## cubic Li3 S4 Ti1 Tl1 [P-43m], substitutional fluorine on the sulfur site
r2SCAN+rVV10 with HSE06 band edges results
zero phonon line (hole capture at charge 0): 2.66 eV
relaxation energy (hole capture at charge 0): 0.50 eV
mean phonon energy (hole capture at charge 0): 45 meV
lower bound on the Huang Rhys factor (hole capture at charge 0): 11.0
classical barrier to nonradiative capture (hole capture at charge 0): 2.36 eV
emission peak if radiative (hole capture at charge 0): 2.17 eV

## monoclinic Ga2 O9 Y4 [P21/c], substitutional magnesium on the yttrium site, atomic position 4e: 0.27, 0.1, 0.8
r2SCAN with HSE06 band edges results
zero phonon line (electron capture at charge 0): 4.01 eV
relaxation energy (electron capture at charge 0): 1.39 eV
mean phonon energy (electron capture at charge 0): 49 meV
lower bound on the Huang Rhys factor (electron capture at charge 0): 28.6
classical barrier to nonradiative capture (electron capture at charge 0): 1.23 eV
emission peak if radiative (electron capture at charge 0): 2.61 eV

## scheelite LuVO4, antisite vanadium on the lutetium sublattice
r2SCAN with HSE06 band edges results
remark: further charges may be stable
zero phonon line (electron capture at charge +1): 2.15 eV
relaxation energy (electron capture at charge +1): 0.69 eV
mean phonon energy (electron capture at charge +1): 66 meV
lower bound on the Huang Rhys factor (electron capture at charge +1): 10.5
classical barrier to nonradiative capture (electron capture at charge +1): 0.78 eV
emission peak if radiative (electron capture at charge +1): 1.46 eV

## gamma-Ca2SiO4 [Pnma], silicon self-interstitial
r2SCAN with HSE06 band edges results
remark: further charges may be stable
zero phonon line (hole capture at charge +3): 3.15 eV
relaxation energy (hole capture at charge +3): 2.86 eV
mean phonon energy (hole capture at charge +3): 60 meV
lower bound on the Huang Rhys factor (hole capture at charge +3): 47.8
classical barrier to nonradiative capture (hole capture at charge +3): 0.01 eV

## cotunnite-type CaF2, copper interstitial defect
r2SCAN with HSE06 band edges results
remark: further charges may be stable
zero phonon line (electron capture at charge +2): 6.49 eV
relaxation energy (electron capture at charge +2): 1.96 eV
mean phonon energy (electron capture at charge +2): 57 meV
lower bound on the Huang Rhys factor (electron capture at charge +2): 34.6
classical barrier to nonradiative capture (electron capture at charge +2): 2.63 eV
emission peak if radiative (electron capture at charge +2): 4.54 eV

## MgZn7O8 [Cm], interstitial O
r2SCAN with HSE06 band edges results
remark: further charges may be stable
zero phonon line (electron capture at charge +1): 2.02 eV
relaxation energy (electron capture at charge +1): 0.62 eV
mean phonon energy (electron capture at charge +1): 94 meV
lower bound on the Huang Rhys factor (electron capture at charge +1): 6.6
classical barrier to nonradiative capture (electron capture at charge +1): 0.79 eV
emission peak if radiative (electron capture at charge +1): 1.40 eV

## tetragonal Cd1 Mg1 Se4 Zn2 [I-42m], substitutional chromium on the magnesium site
r2SCAN+rVV10 with HSE06 band edges results
zero phonon line (electron capture at charge +1): 1.44 eV
relaxation energy (electron capture at charge +1): 0.29 eV
mean phonon energy (electron capture at charge +1): 23 meV
lower bound on the Huang Rhys factor (electron capture at charge +1): 12.6
classical barrier to nonradiative capture (electron capture at charge +1): 1.12 eV
emission peak if radiative (electron capture at charge +1): 1.14 eV

## orthorhombic O11 P2 W2 [Pnma], substitutional niobium on the tungsten site, 4c site (0.2, 0.25, 0.6)
r2SCAN with HSE06 band edges results
zero phonon line (electron capture at charge 0): 2.45 eV
relaxation energy (electron capture at charge 0): 1.57 eV
mean phonon energy (electron capture at charge 0): 79 meV
lower bound on the Huang Rhys factor (electron capture at charge 0): 19.9
classical barrier to nonradiative capture (electron capture at charge 0): 0.12 eV

## chalcopyrite BeGeAs2, antisite germanium on the arsenic sublattice
r2SCAN with HSE06 band edges results
zero phonon line (electron capture at charge 0): 1.06 eV
relaxation energy (electron capture at charge 0): 0.16 eV
mean phonon energy (electron capture at charge 0): 51 meV
lower bound on the Huang Rhys factor (electron capture at charge 0): 3.2
classical barrier to nonradiative capture (electron capture at charge 0): 1.26 eV
emission peak if radiative (electron capture at charge 0): 0.90 eV

## orthorhombic Al1 Sr2 Te5 Y1 [Cmc21], yttrium vacancy
r2SCAN+rVV10 with HSE06 band edges results
remark: further charges may be stable
zero phonon line (electron capture at charge -2): 0.59 eV
relaxation energy (electron capture at charge -2): 0.32 eV
mean phonon energy (electron capture at charge -2): 16 meV
lower bound on the Huang Rhys factor (electron capture at charge -2): 19.4
classical barrier to nonradiative capture (electron capture at charge -2): 0.06 eV

## CuMgVO4 [Cmcm], interstitial H
r2SCAN with HSE06 band edges results
zero phonon line (hole capture at charge 0): 1.42 eV
relaxation energy (hole capture at charge 0): 0.62 eV
mean phonon energy (hole capture at charge 0): 65 meV
lower bound on the Huang Rhys factor (hole capture at charge 0): 9.5
classical barrier to nonradiative capture (hole capture at charge 0): 0.27 eV
emission peak if radiative (hole capture at charge 0): 0.81 eV

## orthorhombic As2 Ca2 Mg1 [Cmc21], arsenic vacancy, 4a site at (0, 0.18, 0.75)
r2SCAN+rVV10 with HSE06 band edges results
zero phonon line (electron capture at charge +2): 1.59 eV
relaxation energy (electron capture at charge +2): 0.37 eV
mean phonon energy (electron capture at charge +2): 25 meV
lower bound on the Huang Rhys factor (electron capture at charge +2): 14.4
classical barrier to nonradiative capture (electron capture at charge +2): 1.02 eV
emission peak if radiative (electron capture at charge +2): 1.23 eV

## orthorhombic YF3, substitutional hafnium on the yttrium site
r2SCAN with HSE06 band edges results
zero phonon line (hole capture at charge 0): 7.93 eV
relaxation energy (hole capture at charge 0): 1.73 eV
mean phonon energy (hole capture at charge 0): 49 meV
lower bound on the Huang Rhys factor (hole capture at charge 0): 35.5
classical barrier to nonradiative capture (hole capture at charge 0): 5.55 eV
emission peak if radiative (hole capture at charge 0): 6.20 eV

## tetragonal O6 Sc2 W1 [P42/mnm], substitutional magnesium on the scandium site
r2SCAN with HSE06 band edges results
remark: further charges may be stable
zero phonon line (electron capture at charge 0): 3.28 eV
relaxation energy (electron capture at charge 0): 1.38 eV
mean phonon energy (electron capture at charge 0): 50 meV
lower bound on the Huang Rhys factor (electron capture at charge 0): 27.6
classical barrier to nonradiative capture (electron capture at charge 0): 0.66 eV
emission peak if radiative (electron capture at charge 0): 1.90 eV

## monoclinic Ag2 Al2 Se3 Te1 [C2], substitutional silicon on the aluminum site
r2SCAN+rVV10 with HSE06 band edges results
remark: further charges may be stable
zero phonon line (hole capture at charge -1): 1.74 eV
relaxation energy (hole capture at charge -1): 0.72 eV
emission peak if radiative (hole capture at charge -1): 1.02 eV
emission width at 300 K (hole capture at charge -1): 0.46 eV

## orthorhombic Ba1 P4 Te2 [Pnma], substitutional oxygen on the phosphorus site, 4c site (0.1, 0.25, 0.67)
r2SCAN+rVV10 with HSE06 band edges results
remark: further charges may be stable
zero phonon line (electron capture at charge +1): 0.91 eV
relaxation energy (electron capture at charge +1): 0.46 eV
mean phonon energy (electron capture at charge +1): 22 meV
lower bound on the Huang Rhys factor (electron capture at charge +1): 21.2
classical barrier to nonradiative capture (electron capture at charge +1): 0.12 eV
emission peak if radiative (electron capture at charge +1): 0.46 eV

## AgZnPS4 [Pna21], S on Zn's site
r2SCAN with HSE06 band edges results
zero phonon line (electron capture at charge -1): 1.29 eV
relaxation energy (electron capture at charge -1): 0.33 eV
mean phonon energy (electron capture at charge -1): 30 meV
classical barrier to nonradiative capture (electron capture at charge -1): 0.69 eV
emission peak if radiative (electron capture at charge -1): 0.96 eV
emission width at 300 K (electron capture at charge -1): 0.33 eV

## La2Zr2O7 [C2/m], Al on Zr's site
r2SCAN with HSE06 band edges results
remark: further charges may be stable
zero phonon line (electron capture at charge 0): 4.53 eV

## orthorhombic Cd2 S1 Se2 Zn1 [Cmc21], substitutional fluorine on the selenium site
r2SCAN+rVV10 with HSE06 band edges results
zero phonon line (hole capture at charge -1): 1.37 eV
relaxation energy (hole capture at charge -1): 0.71 eV
mean phonon energy (hole capture at charge -1): 17 meV
lower bound on the Huang Rhys factor (hole capture at charge -1): 42.7
classical barrier to nonradiative capture (hole capture at charge -1): 0.15 eV
emission peak if radiative (hole capture at charge -1): 0.66 eV

## Suzuki-type Na6CdCl8, chlorine vacancy, atomic position 24e: 0.24, 0, 0
r2SCAN with HSE06 band edges results
remark: further charges may be stable
zero phonon line (hole capture at charge -1): 4.05 eV
relaxation energy (hole capture at charge -1): 1.71 eV
mean phonon energy (hole capture at charge -1): 17 meV
lower bound on the Huang Rhys factor (hole capture at charge -1): 99.3
classical barrier to nonradiative capture (hole capture at charge -1): 0.80 eV
emission peak if radiative (hole capture at charge -1): 2.34 eV

## P-phase Cu2MoS4, substitutional thulium on the copper site
r2SCAN+rVV10 with HSE06 band edges results
remark: further charges may be stable
zero phonon line (electron capture at charge +2): 1.17 eV
relaxation energy (electron capture at charge +2): 0.13 eV
mean phonon energy (electron capture at charge +2): 31 meV
lower bound on the Huang Rhys factor (electron capture at charge +2): 4.0
classical barrier to nonradiative capture (electron capture at charge +2): 2.18 eV
emission peak if radiative (electron capture at charge +2): 1.05 eV

## monoclinic Cd1 Cu2 S1 Se3 Si1 [Cm], substitutional vanadium on the copper site
r2SCAN with HSE06 band edges results
zero phonon line (electron capture at charge +2): 1.27 eV
relaxation energy (electron capture at charge +2): 0.23 eV
mean phonon energy (electron capture at charge +2): 28 meV
lower bound on the Huang Rhys factor (electron capture at charge +2): 8.0
classical barrier to nonradiative capture (electron capture at charge +2): 1.22 eV
emission peak if radiative (electron capture at charge +2): 1.05 eV

## CaMg3GeN4 [Cm], C on N's site, site 2a at 0.14 0 0.54
r2SCAN with HSE06 band edges results
zero phonon line (electron capture at charge 0): 1.27 eV
relaxation energy (electron capture at charge 0): 0.65 eV
mean phonon energy (electron capture at charge 0): 62 meV
lower bound on the Huang Rhys factor (electron capture at charge 0): 10.6
classical barrier to nonradiative capture (electron capture at charge 0): 0.15 eV
emission peak if radiative (electron capture at charge 0): 0.62 eV

## orthorhombic perovskite SrZrO3 [Pnma], substitutional niobium on the zirconium site
HSE results
zero phonon line (hole capture at charge 0): 4.22 eV
relaxation energy (hole capture at charge 0): 1.00 eV
mean phonon energy (hole capture at charge 0): 85 meV
lower bound on the Huang Rhys factor (hole capture at charge 0): 11.8
classical barrier to nonradiative capture (hole capture at charge 0): 2.59 eV
emission peak if radiative (hole capture at charge 0): 3.22 eV

## Li3SbO4 [P2/c], W on Sb's site
r2SCAN with HSE06 band edges results
zero phonon line (hole capture at charge 0): 3.94 eV
relaxation energy (hole capture at charge 0): 1.17 eV
mean phonon energy (hole capture at charge 0): 76 meV
lower bound on the Huang Rhys factor (hole capture at charge 0): 15.3
classical barrier to nonradiative capture (hole capture at charge 0): 1.64 eV
emission peak if radiative (hole capture at charge 0): 2.77 eV

## monoclinic Ba1 Mo1 O6 Se1 [P21/c], substitutional lanthanum on the barium site
r2SCAN with HSE06 band edges results
remark: further charges may be stable
zero phonon line (hole capture at charge 0): 3.33 eV
relaxation energy (hole capture at charge 0): 0.89 eV
mean phonon energy (hole capture at charge 0): 73 meV
classical barrier to nonradiative capture (hole capture at charge 0): 1.67 eV
emission peak if radiative (hole capture at charge 0): 2.44 eV
emission width at 300 K (hole capture at charge 0): 0.64 eV

## tetragonal As4 Be2 Si1 Sn1 [I-4], substitutional phosphorus on the silicon site
r2SCAN with HSE06 band edges results
remark: further charges may be stable
zero phonon line (hole capture at charge 0): 0.97 eV
relaxation energy (hole capture at charge 0): 0.21 eV
mean phonon energy (hole capture at charge 0): 30 meV
lower bound on the Huang Rhys factor (hole capture at charge 0): 6.9
classical barrier to nonradiative capture (hole capture at charge 0): 0.70 eV
emission peak if radiative (hole capture at charge 0): 0.76 eV

## tetragonal As4 Be2 Ge1 Si1 [I-4], substitutional iron on the germanium site
r2SCAN with HSE06 band edges results
zero phonon line (electron capture at charge 0): 0.92 eV
relaxation energy (electron capture at charge 0): 0.13 eV
mean phonon energy (electron capture at charge 0): 49 meV
lower bound on the Huang Rhys factor (electron capture at charge 0): 2.6
classical barrier to nonradiative capture (electron capture at charge 0): 1.24 eV
emission peak if radiative (electron capture at charge 0): 0.79 eV

## trigonal Ba1 O6 Pd1 Te1 [P312], substitutional fluorine on the oxygen site
r2SCAN with HSE06 band edges results
zero phonon line (hole capture at charge 0): 1.82 eV
relaxation energy (hole capture at charge 0): 0.96 eV
mean phonon energy (hole capture at charge 0): 36 meV
lower bound on the Huang Rhys factor (hole capture at charge 0): 26.5
classical barrier to nonradiative capture (hole capture at charge 0): 0.19 eV
emission peak if radiative (hole capture at charge 0): 0.86 eV

## monoclinic Cd1 Hg1 O2 [C2/m], cadmium self-interstitial
r2SCAN with HSE06 band edges results
remark: further charges may be stable; The perfect crystal gains by a distortion that a defect or a carrier set off in the larger supercell, so it is probably unstable at 0 K, and these numbers are for the undistorted form
zero phonon line (hole capture at charge +1): 0.98 eV
relaxation energy (hole capture at charge +1): 0.29 eV
mean phonon energy (hole capture at charge +1): 34 meV
classical barrier to nonradiative capture (hole capture at charge +1): 0.40 eV
emission peak if radiative (hole capture at charge +1): 0.68 eV
emission width at 300 K (hole capture at charge +1): 0.31 eV

## corundum (Al2O3), substitutional sodium on the aluminum site
HSE results
remark: further charges may be stable
zero phonon line (electron capture at charge -1): 6.49 eV
relaxation energy (electron capture at charge -1): 1.54 eV
mean phonon energy (electron capture at charge -1): 86 meV
lower bound on the Huang Rhys factor (electron capture at charge -1): 18.0
classical barrier to nonradiative capture (electron capture at charge -1): 3.99 eV
emission peak if radiative (electron capture at charge -1): 4.95 eV

## orthorhombic O4 Pb1 U1 [Pbcm], uranium vacancy
r2SCAN with HSE06 band edges results
zero phonon line (electron capture at charge -2): 1.77 eV
relaxation energy (electron capture at charge -2): 1.07 eV
mean phonon energy (electron capture at charge -2): 40 meV
lower bound on the Huang Rhys factor (electron capture at charge -2): 26.4
classical barrier to nonradiative capture (electron capture at charge -2): 0.12 eV
emission peak if radiative (electron capture at charge -2): 0.70 eV